Q: What does r2SCAN+rVV10 give for Ba₂ScUS₆ [No. 14]?
A: The S 3p orbital occupancy per atom is 4.8 and the occupied S 3p band centre relative to the VBM is -1.98 eV.

Task: estimate the DFT-r2SCAN result for RbBiP₄O₁₂ [No. 15].
Answer: P 3p orbital occupancy per atom 1.1, occupied P 3p band centre relative to the VBM -5.89 eV, O 2p orbital occupancy per atom 5.0 and occupied O 2p band centre relative to the VBM -3.01 eV

Q: What does r2SCAN+rVV10 give for K₃LaBi₂S₆ [No. 12]?
A: The K 3p orbital occupancy per atom is 6.0, the occupied K 3p band centre relative to the VBM is -12.86 eV, the La 5d orbital occupancy per atom is 1.7, the La 4f orbital occupancy per atom is 0.2, the occupied La 4f band centre relative to the VBM is -0.94 eV and the Bi 6s orbital occupancy per atom is 2.0.

Task: estimate the DFT-r2SCAN result for Zr3AuS [Cmcm].
Answer: Zr 4d orbital occupancy per atom 3.1, centroid of the occupied Zr 4d PDOS (EF = 0) -2.31 eV, Au 5d orbital occupancy per atom 9.5, centroid of the occupied Au 5d PDOS (EF = 0) -5.30 eV, S 3p orbital occupancy per atom 4.3 and centroid of the occupied S 3p PDOS (EF = 0) -6.09 eV

Task: estimate the r2SCAN+rVV10 result for C₁₃H₉BrN₄ [No. 9].
Answer: C 2p orbital occupancy per atom 2.8, occupied C 2p band centre relative to the VBM -4.79 eV, H 1s orbital occupancy per atom 0.7, occupied H 1s band centre relative to the VBM -5.78 eV, N 2p orbital occupancy per atom 3.2 and occupied N 2p band centre relative to the VBM -4.79 eV

Q: What does DFT-r2SCAN give for Ca₅LaGa₆ [No. 65]?
A: The Ga 4p orbital occupancy per atom is 2.5 and the centroid of the occupied Ga 4p PDOS (EF = 0) is -1.47 eV.

Q: What does r2SCAN+rVV10 give for CaHBr [No. 129]?
A: The H 1s orbital occupancy per atom is 1.7, the occupied H 1s band centre relative to the VBM is -1.14 eV, the Br 4p orbital occupancy per atom is 5.7 and the occupied Br 4p band centre relative to the VBM is -1.84 eV.

Task: estimate the DFT-r2SCAN result for CaCo₂SbN [No. 63].
Answer: N 2p orbital occupancy per atom 4.4 and centroid of the occupied N 2p PDOS (EF = 0) -4.82 eV

Q: What does DFT-r2SCAN give for Eu₃TiO₆ [No. 36]?
A: The O 2p orbital occupancy per atom is 4.8 and the centroid of the occupied O 2p PDOS (EF = 0) is -3.84 eV.

Task: estimate the DFT-r2SCAN result for CaLaPtAu [No. 216].
Answer: Au 5d orbital occupancy per atom 9.7 and centroid of the occupied Au 5d PDOS (EF = 0) -4.97 eV

Task: estimate the r2SCAN+rVV10 result for Mg₃BiSb [No. 11].
Answer: Bi 6s orbital occupancy per atom 1.9, occupied Bi 6s band centre relative to the VBM -10.65 eV, Bi 6p orbital occupancy per atom 4.6, occupied Bi 6p band centre relative to the VBM -1.99 eV, Sb 5s orbital occupancy per atom 1.8 and occupied Sb 5s band centre relative to the VBM -9.88 eV

Task: estimate the DFT-r2SCAN result for LaZrAl4 [F-43m].
Answer: La 5d orbital occupancy per atom 2.6, centroid of the occupied La 5d PDOS (EF = 0) -2.24 eV, La 4f orbital occupancy per atom 0.2, centroid of the occupied La 4f PDOS (EF = 0) -1.67 eV, Zr 4d orbital occupancy per atom 3.0 and centroid of the occupied Zr 4d PDOS (EF = 0) -1.56 eV